Computed values

Pd₂AlIn₃ [Pn-3m, cubic]; DFT (r2SCAN); DOS within ~0.4 eV of EF: 0.384 states/eV per atom; max. Γ phonon freq. (computed cell): 196.2 cm-1; excess enthalpy over a mechanical mixture of Fm-3m PdAl₂ and Fm-3m PdIn₂: 55.20 meV per atom
TaNb₃As₂P₂ [C2, monoclinic], neutral phosphorus-site vacancy, supercell size: 32 atoms; DFT (r2SCAN); DOS within ~0.4 eV of EF: 0.355 states/eV per atom
NbPd₆Cu [P4/mmm, tetragonal], neutral copper on the niobium site, supercell size: 32 atoms; N12; DOS within ~0.4 eV of EF: 0.883 states/eV per atom
Cr₃FeCo₄ [Pmm2, orthorhombic]; DFT (PBEsol); DOS within ~0.4 eV of EF: 1.071 states/eV per atom; energy difference ΔE with respect to the Fmm2 ordered configuration: 0.240 meV per atom
Au6Mn5 [Immm], at 16 GPa; DFT (r2SCAN); DOS within ~0.4 eV of EF: 0.402 states/eV per atom; spin polarization near the Fermi level: 3.93 %; max. atomic spin moment ms: 3.938 μB
antiperovskite PdCu₃N; sX-LDA; DOS within ~0.4 eV of EF: 0.040 states/eV per atom
La₃In₃Ga [P-1, triclinic], neutral gallium-site vacancy, supercell size: 28 atoms; DFT (r2SCAN); DOS within ~0.4 eV of EF: 0.856 states/eV per atom
La₂ScInN [P4/mmm, tetragonal]; optB88-vdW; DOS within ~0.4 eV of EF: 0.831 states/eV per atom
Ba₃CaNi [R-3m, rhombohedral]; DFT (PBEsol); DOS within ~0.4 eV of EF: 0.887 states/eV per atom
AgCu₂I₄ [I-4, tetragonal], neutral silver on the copper site (site 2 of 2), supercell size: 35 atoms; DFT (r2SCAN); DOS within ~0.4 eV of EF: 0.745 states/eV per atom
K2LiYb3S6 [C2/m]; HSE12 (remark: doubtful: a missing or small moment may come from starting with too little spin, or none); DOS within ~0.4 eV of EF: 0.482 states/eV per atom
Ti2Ir13Rh [Amm2], far pair; optB88-vdW; DOS within ~0.4 eV of EF: 0.783 states/eV per atom